hexagonal Ca2NI (space group P63/mmc, no. 194), electron transport
functional: HSE06 + spin-orbit coupling
Seebeck coefficient at 900 K (doping 1e+18 per cm³): -705 μV/K
Seebeck coefficient at 900 K (doping 1e+19 per cm³): -507 μV/K
Seebeck coefficient at 900 K (doping 1e+20 per cm³): -312 μV/K
Seebeck coefficient at 900 K (doping 1e+21 per cm³): -137 μV/K

monoclinic ordered GeSe1.5S0.5 (space group Cm, no. 8), electron transport
functional: HSE06 + spin-orbit coupling
Seebeck coefficient at 900 K (doping 1e+18 per cm³): -556 μV/K
Seebeck coefficient at 900 K (doping 1e+19 per cm³): -359 μV/K
Seebeck coefficient at 900 K (doping 1e+20 per cm³): -177 μV/K
Seebeck coefficient at 900 K (doping 1e+21 per cm³): -84 μV/K

Bi3O2Se3 (space group I4/mmm), electrons
functional: r2SCAN + spin-orbit coupling
remark: The undoped crystal's own electrons and holes change the coefficient by 10 μV/K or more up to 10¹⁸ per cm³ at 300 K, up to 10¹⁹ at 600 K and up to 10²⁰ at 900 K, and the second set's often at heavier doping and lower temperature too. Those values hang on the gap, and on giving electrons and holes the same relaxation time. r2SCAN usually makes a gap too narrow
Seebeck coefficient at 900 K (doping 1e+18 per cm³): -107 μV/K
Seebeck coefficient at 900 K (doping 1e+19 per cm³): -112 μV/K
Seebeck coefficient at 900 K (doping 1e+20 per cm³): -117 μV/K
Seebeck coefficient at 900 K (doping 1e+21 per cm³): -82 μV/K

monoclinic C16H16CdO10S (space group C2, no. 5), p-type transport
functional: r2SCAN + spin-orbit coupling
remark: The holes are so heavy that they may hop rather than move in bands, which the calculation assumes
Seebeck coefficient at 900 K (doping 1e+18 per cm³): 734 μV/K
Seebeck coefficient at 900 K (doping 1e+19 per cm³): 536 μV/K
Seebeck coefficient at 900 K (doping 1e+20 per cm³): 336 μV/K
Seebeck coefficient at 900 K (doping 1e+21 per cm³): 120 μV/K

Zr2SeS3 (space group C2/m), electrons
functional: HSE06 + spin-orbit coupling
Seebeck coefficient at 900 K (doping 1e+18 per cm³): -676 μV/K
Seebeck coefficient at 900 K (doping 1e+19 per cm³): -482 μV/K
Seebeck coefficient at 900 K (doping 1e+20 per cm³): -287 μV/K
Seebeck coefficient at 900 K (doping 1e+21 per cm³): -113 μV/K

cubic ordered GaAs0.25P0.75 (space group P-43m, no. 215), p-type transport
functional: HSE06 + spin-orbit coupling
Seebeck coefficient at 900 K (doping 1e+18 per cm³): 660 μV/K
Seebeck coefficient at 900 K (doping 1e+19 per cm³): 463 μV/K
Seebeck coefficient at 900 K (doping 1e+20 per cm³): 272 μV/K
Seebeck coefficient at 900 K (doping 1e+21 per cm³): 113 μV/K

monoclinic SnCdAg2Se3S (space group Cm, no. 8), p-type transport
functional: r2SCAN + spin-orbit coupling
remark: The undoped crystal's own electrons and holes change the coefficient by 10 μV/K or more up to 10¹⁹ per cm³ at 600 K and up to 10²⁰ at 900 K, and the second set's often at heavier doping and lower temperature too. Those values, of which some even have their sign reversed, hang on the gap, and on giving electrons and holes the same relaxation time. r2SCAN usually makes a gap too narrow. HSE06 gives these bands a gap of 0.81 eV
Seebeck coefficient at 900 K (doping 1e+18 per cm³): -102 μV/K
Seebeck coefficient at 900 K (doping 1e+19 per cm³): 53 μV/K
Seebeck coefficient at 900 K (doping 1e+20 per cm³): 312 μV/K
Seebeck coefficient at 900 K (doping 1e+21 per cm³): 164 μV/K

monoclinic InTeO3Cl (space group P21/c, no. 14), electron transport
functional: r2SCAN + spin-orbit coupling
Seebeck coefficient at 900 K (doping 1e+18 per cm³): -746 μV/K
Seebeck coefficient at 900 K (doping 1e+19 per cm³): -548 μV/K
Seebeck coefficient at 900 K (doping 1e+20 per cm³): -351 μV/K
Seebeck coefficient at 900 K (doping 1e+21 per cm³): -165 μV/K

hexagonal MoSeS (space group P-6m2, no. 187), p-type transport
functional: r2SCAN + spin-orbit coupling
remark: The undoped crystal's own electrons and holes change the coefficient by 10 μV/K or more up to 10¹⁸ per cm³ at 600 K and up to 10¹⁹ at 900 K, and the second set's often at heavier doping and lower temperature too. Those values hang on the gap, and on giving electrons and holes the same relaxation time. r2SCAN usually makes a gap too narrow. HSE06 gives these bands a gap of 0.97 eV
Seebeck coefficient at 900 K (doping 1e+19 per cm³): 357 μV/K
Seebeck coefficient at 900 K (doping 1e+20 per cm³): 281 μV/K
Seebeck coefficient at 900 K (doping 1e+21 per cm³): 124 μV/K

orthorhombic In2CaS4 (space group Cccm, no. 66), electron transport
functional: r2SCAN + spin-orbit coupling
Seebeck coefficient at 900 K (doping 1e+18 per cm³): -694 μV/K
Seebeck coefficient at 900 K (doping 1e+19 per cm³): -495 μV/K
Seebeck coefficient at 900 K (doping 1e+20 per cm³): -299 μV/K
Seebeck coefficient at 900 K (doping 1e+21 per cm³): -112 μV/K

orthorhombic HgTlAsS3 (space group Cmce, no. 64), electron transport
functional: r2SCAN + spin-orbit coupling
Seebeck coefficient at 900 K (doping 1e+18 per cm³): -604 μV/K
Seebeck coefficient at 900 K (doping 1e+19 per cm³): -408 μV/K
Seebeck coefficient at 900 K (doping 1e+20 per cm³): -226 μV/K

orthorhombic BiLaF6 (space group Amm2, no. 38), p-type transport
functional: r2SCAN + spin-orbit coupling
Seebeck coefficient at 900 K (doping 1e+18 per cm³): 810 μV/K
Seebeck coefficient at 900 K (doping 1e+19 per cm³): 612 μV/K
Seebeck coefficient at 900 K (doping 1e+20 per cm³): 413 μV/K
Seebeck coefficient at 900 K (doping 1e+21 per cm³): 214 μV/K

monoclinic GeSi2S6 (space group C2/c, no. 15), electron transport
functional: HSE06 + spin-orbit coupling
Seebeck coefficient at 900 K (doping 1e+18 per cm³): -670 μV/K
Seebeck coefficient at 900 K (doping 1e+19 per cm³): -472 μV/K
Seebeck coefficient at 900 K (doping 1e+20 per cm³): -283 μV/K
Seebeck coefficient at 900 K (doping 1e+21 per cm³): -114 μV/K

Bi2AsS2 (space group C2/m), electrons
functional: r2SCAN + spin-orbit coupling
remark: The undoped crystal's own electrons and holes change the coefficient by 10 μV/K or more up to 10¹⁹ per cm³ at 300 K, up to 10²⁰ at 600 K and up to 10²⁰ at 900 K, and the second set's often at heavier doping and lower temperature too. Those values hang on the gap, and on giving electrons and holes the same relaxation time. r2SCAN usually makes a gap too narrow. HSE06 gives these bands a gap of 0.12 eV
Seebeck coefficient at 900 K (doping 1e+18 per cm³): -49 μV/K
Seebeck coefficient at 900 K (doping 1e+19 per cm³): -68 μV/K
Seebeck coefficient at 900 K (doping 1e+20 per cm³): -154 μV/K
Seebeck coefficient at 900 K (doping 1e+21 per cm³): -80 μV/K

monoclinic V3RbO8 (space group P21/m, no. 11), p-type transport
functional: r2SCAN + spin-orbit coupling
remark: The holes are so heavy that they may hop rather than move in bands, which the calculation assumes
Seebeck coefficient at 900 K (doping 1e+18 per cm³): 842 μV/K
Seebeck coefficient at 900 K (doping 1e+19 per cm³): 644 μV/K
Seebeck coefficient at 900 K (doping 1e+20 per cm³): 446 μV/K
Seebeck coefficient at 900 K (doping 1e+21 per cm³): 247 μV/K

monoclinic TiNaRbO3 (space group C2/c, no. 15), p-type transport
functional: r2SCAN + spin-orbit coupling
Seebeck coefficient at 900 K (doping 1e+18 per cm³): 883 μV/K
Seebeck coefficient at 900 K (doping 1e+19 per cm³): 685 μV/K
Seebeck coefficient at 900 K (doping 1e+20 per cm³): 487 μV/K
Seebeck coefficient at 900 K (doping 1e+21 per cm³): 290 μV/K

orthorhombic NbSbO4 (space group Pnna, no. 52), p-type transport
functional: r2SCAN + spin-orbit coupling
Seebeck coefficient at 900 K (doping 1e+18 per cm³): 777 μV/K
Seebeck coefficient at 900 K (doping 1e+19 per cm³): 579 μV/K
Seebeck coefficient at 900 K (doping 1e+20 per cm³): 380 μV/K
Seebeck coefficient at 900 K (doping 1e+21 per cm³): 181 μV/K

rhombohedral ZrCl (space group R-3m, no. 166), p-type transport
functional: HSE06 + spin-orbit coupling
Seebeck coefficient at 900 K (doping 1e+18 per cm³): -34 μV/K
Seebeck coefficient at 900 K (doping 1e+19 per cm³): -33 μV/K
Seebeck coefficient at 900 K (doping 1e+20 per cm³): -22 μV/K
Seebeck coefficient at 900 K (doping 1e+21 per cm³): 36 μV/K

trigonal Pb3Mg3TeO14P2 (space group P321, no. 150), electron transport
functional: r2SCAN + spin-orbit coupling
Seebeck coefficient at 900 K (doping 1e+18 per cm³): -572 μV/K
Seebeck coefficient at 900 K (doping 1e+19 per cm³): -374 μV/K
Seebeck coefficient at 900 K (doping 1e+20 per cm³): -187 μV/K
Seebeck coefficient at 900 K (doping 1e+21 per cm³): -40 μV/K

Ba4Ti3O10 (space group Fmm2), holes
functional: r2SCAN + spin-orbit coupling
Seebeck coefficient at 900 K (doping 1e+18 per cm³): 841 μV/K
Seebeck coefficient at 900 K (doping 1e+19 per cm³): 642 μV/K
Seebeck coefficient at 900 K (doping 1e+20 per cm³): 444 μV/K
Seebeck coefficient at 900 K (doping 1e+21 per cm³): 244 μV/K

tetragonal SnMgSb2 (space group I-42d, no. 122), p-type transport
functional: HSE06 + spin-orbit coupling
Seebeck coefficient at 900 K (doping 1e+18 per cm³): 539 μV/K
Seebeck coefficient at 900 K (doping 1e+19 per cm³): 389 μV/K
Seebeck coefficient at 900 K (doping 1e+20 per cm³): 206 μV/K
Seebeck coefficient at 900 K (doping 1e+21 per cm³): 79 μV/K

ZnRh2Se4 (space group Fd-3m), holes
functional: r2SCAN + spin-orbit coupling
remark: The undoped crystal's own electrons and holes change the coefficient by 10 μV/K or more up to 10¹⁹ per cm³ at 600 K and up to 10²⁰ at 900 K, and the second set's often at heavier doping and lower temperature too. Those values, of which some even have their sign reversed, hang on the gap, and on giving electrons and holes the same relaxation time. r2SCAN usually makes a gap too narrow. HSE06 gives these bands a gap of 1.17 eV
Seebeck coefficient at 900 K (doping 1e+18 per cm³): -323 μV/K
Seebeck coefficient at 900 K (doping 1e+19 per cm³): -263 μV/K
Seebeck coefficient at 900 K (doping 1e+20 per cm³): 272 μV/K
Seebeck coefficient at 900 K (doping 1e+21 per cm³): 205 μV/K

orthorhombic BaNH11B2 (space group Pnma, no. 62), p-type transport
functional: r2SCAN + spin-orbit coupling
remark: The holes are so heavy that they may hop rather than move in bands, which the calculation assumes
Seebeck coefficient at 900 K (doping 1e+18 per cm³): 810 μV/K
Seebeck coefficient at 900 K (doping 1e+19 per cm³): 612 μV/K
Seebeck coefficient at 900 K (doping 1e+20 per cm³): 413 μV/K
Seebeck coefficient at 900 K (doping 1e+21 per cm³): 210 μV/K

orthorhombic Pd3Cs2Se4 (space group Fmmm, no. 69), p-type transport
functional: HSE06 + spin-orbit coupling
Seebeck coefficient at 900 K (doping 1e+18 per cm³): 732 μV/K
Seebeck coefficient at 900 K (doping 1e+19 per cm³): 533 μV/K
Seebeck coefficient at 900 K (doping 1e+20 per cm³): 335 μV/K
Seebeck coefficient at 900 K (doping 1e+21 per cm³): 139 μV/K

trigonal Bi2Te3 (space group P-3m1, no. 164), p-type transport
functional: r2SCAN + spin-orbit coupling
remark: The undoped crystal's own electrons and holes change the coefficient by 10 μV/K or more up to 10¹⁹ per cm³ at 300 K, up to 10²⁰ at 600 K and up to 10²⁰ at 900 K, and the second set's often at heavier doping and lower temperature too. Those values, of which some even have their sign reversed, hang on the gap, and on giving electrons and holes the same relaxation time. r2SCAN usually makes a gap too narrow. HSE06 gives these bands a gap of 0.11 eV
Seebeck coefficient at 900 K (doping 1e+20 per cm³): 137 μV/K
Seebeck coefficient at 900 K (doping 1e+21 per cm³): 137 μV/K

Tl2PbZrS4 (space group C2/c), holes
functional: HSE06 + spin-orbit coupling
Seebeck coefficient at 900 K (doping 1e+18 per cm³): 536 μV/K
Seebeck coefficient at 900 K (doping 1e+19 per cm³): 341 μV/K
Seebeck coefficient at 900 K (doping 1e+20 per cm³): 171 μV/K
Seebeck coefficient at 900 K (doping 1e+21 per cm³): 84 μV/K

NaTmS2 (space group R-3m), holes
functional: r2SCAN + spin-orbit coupling
Seebeck coefficient at 900 K (doping 1e+18 per cm³): 743 μV/K
Seebeck coefficient at 900 K (doping 1e+19 per cm³): 545 μV/K
Seebeck coefficient at 900 K (doping 1e+20 per cm³): 351 μV/K
Seebeck coefficient at 900 K (doping 1e+21 per cm³): 177 μV/K

orthorhombic Li7Ge2 (space group Cmmm, no. 65), electron transport
functional: HSE06 + spin-orbit coupling
Seebeck coefficient at 900 K (doping 1e+18 per cm³): -8 μV/K
Seebeck coefficient at 900 K (doping 1e+19 per cm³): -8 μV/K
Seebeck coefficient at 900 K (doping 1e+20 per cm³): -7 μV/K
Seebeck coefficient at 900 K (doping 1e+21 per cm³): -1 μV/K

BaLu2O4 (space group Fd-3m), holes
functional: r2SCAN + spin-orbit coupling
Seebeck coefficient at 900 K (doping 1e+18 per cm³): 830 μV/K
Seebeck coefficient at 900 K (doping 1e+19 per cm³): 632 μV/K
Seebeck coefficient at 900 K (doping 1e+20 per cm³): 433 μV/K
Seebeck coefficient at 900 K (doping 1e+21 per cm³): 234 μV/K

tetragonal GaCuCl4 (space group P-42c, no. 112), p-type transport
functional: HSE06 + spin-orbit coupling
remark: The holes are so heavy that they may hop rather than move in bands, which the calculation assumes
Seebeck coefficient at 900 K (doping 1e+18 per cm³): 874 μV/K
Seebeck coefficient at 900 K (doping 1e+19 per cm³): 676 μV/K
Seebeck coefficient at 900 K (doping 1e+20 per cm³): 478 μV/K
Seebeck coefficient at 900 K (doping 1e+21 per cm³): 280 μV/K

monoclinic VAs2 (space group C2/m, no. 12), p-type transport
functional: HSE06 + spin-orbit coupling
Seebeck coefficient at 900 K (doping 1e+18 per cm³): -29 μV/K
Seebeck coefficient at 900 K (doping 1e+19 per cm³): -28 μV/K
Seebeck coefficient at 900 K (doping 1e+20 per cm³): -18 μV/K
Seebeck coefficient at 900 K (doping 1e+21 per cm³): 68 μV/K

hexagonal ordered MoSe0.5S1.5 (space group P-6m2, no. 187), electron transport
functional: r2SCAN + spin-orbit coupling
remark: The undoped crystal's own electrons and holes change the coefficient by 10 μV/K or more up to 10¹⁹ per cm³ at 900 K, and the second set's often at heavier doping and lower temperature too. Those values hang on the gap, and on giving electrons and holes the same relaxation time. r2SCAN usually makes a gap too narrow
Seebeck coefficient at 900 K (doping 1e+18 per cm³): -332 μV/K
Seebeck coefficient at 900 K (doping 1e+19 per cm³): -500 μV/K
Seebeck coefficient at 900 K (doping 1e+20 per cm³): -318 μV/K
Seebeck coefficient at 900 K (doping 1e+21 per cm³): -143 μV/K